Calculated properties

Compound, Space group, System, Theory, Remark, Electron effective mass [m_e], experimental value
VCa2O4, I-42d, -, r2SCAN+U, -, 4.30, -
SnPd2Ti2Ge, Pm, -, r2SCAN, -, 1.10, -
Pb3CdS2Se2, Pmm2, -, vdW-DF2, doubtful: the gap is so narrow that the bands may be inverted, 0.26, -
CsCuB2F8, R-3, -, r2SCAN, -, 0.72, -
K2SrMg2S4, C2/m, -, PBEsol, -, 0.31, -
SnMnLi2S4, Pc, -, r2SCAN, -, 1.70, -
ZrHf2Pb2O8, C2/m, P = 20 GPa, rSCAN, doubtful, 1.16, -
OsK4O5, C2, -, r2SCAN, -, 16.00, -
Nd3Tb(PO4)4, Cm, -, r2SCAN, -, 2.80, -
PbSbO(PO4), P-1, -, r2SCAN, -, 0.74, -
NaBr (sodium bromide), P63/mmc, P = 3 GPa, GLLB-SC, -, 0.42, -
PbCs2Te2, Ibam, "(001) biaxial strain, ε = -1.2%", HSE06, doubtful, 1.09, -
YTlSe2, P63/mmc, -, r2SCAN, -, 0.41, -
Rb3(O2)2F, Immm, -, r2SCAN, -, 6.90, -
MoTi2Ba3O9, C2/m, -, r2SCAN+U, -, 0.67, -
BaSb, P-6m2, -, r2SCAN+rVV10, -, 0.14, -
HfZr4Se10, P-3m1, -, optB88-vdW, -, 0.50, -
In2SrP2, P63/mmc, -, "HSE06 with spin-orbit coupling where it matters, over all directions", -, 0.12, -
HgI2 (mercury(II) iodide), Cmc21, -, r2SCAN+rVV10, -, 0.80, "HgI2 (phase not stated): electron mass 0.37 m_e (single crystal, in the basal plane, 1.2 K, cyclotron resonance)"
Li8N2Te, I41md, -, r2SCAN, -, 0.54, -
ZrCuNaSe3, Pnma, -, r2SCAN, -, 0.94, -
Au3NO3Se, R3c, -, HLE17, -, 0.62, -
C10H5ClO3, P-1, at 4 GPa, optB88-vdW, -, 2.95, -
Ag2TlLiBr6, R3, -, r2SCAN+rVV10, -, 0.43, -